- bct Sn (space group I4/mmm): LDA volume of the unit cell 51.20 Å³, number of atoms in the cell 2
- MgBi2 (space group I4122): LDA volume of the unit cell (Z = 4) 377.1 Å³, volume per atom 31.42 Å³
- Cd4SSe3 (space group #6): Stillinger-Weber (force field) volume of the unit cell 215.6 Å³, number of formula units Z 1, volume per atom 26.95 Å³
- strontium zinc oxide (SrZnO) (space group #63): r²SCAN volume of the unit cell 2554 Å³, number of atoms in the cell 156, volume per atom 16.37 Å³
- copper scandium sulfide (CuScS2) (space group #122): r2SCANh volume of the unit cell 335.4 Å³, number of atoms in the cell 16
- lanthanum cadmium antimonide (La2CdSb4) (space group #115): r2SCAN+rVV10 volume of the unit cell (7 atoms) 211.5 Å³
- CrAt3 (space group #148): r2SCAN+rVV10 volume of the unit cell (hexagonal axes, Z = 6) 890.9 Å³
- InGaSeTe (space group #69): PBEsol volume of the unit cell 847.5 Å³, number of formula units Z 8
- lanthanum zinc phosphide (LaZn3P3) (space group #194): r²SCAN volume of the unit cell (14 atoms) 286.6 Å³, volume per atom 20.47 Å³
- scandium neptunium oxide (Sc6NpO12) (space group #148): r²SCAN volume of the unit cell (hexagonal axes, Z = 3) 673.7 Å³
- calcium technetium silicide (CaTc2Si2) (space group #139): r²SCAN volume of the unit cell 173.7 Å³, number of atoms in the cell 10, volume per atom 17.37 Å³
- tantalum niobium carbide (TaNb2C2) (space group #12): PET-MAD-S 1.6 (machine-learned potential) volume of the unit cell (Z = 2) 129.3 Å³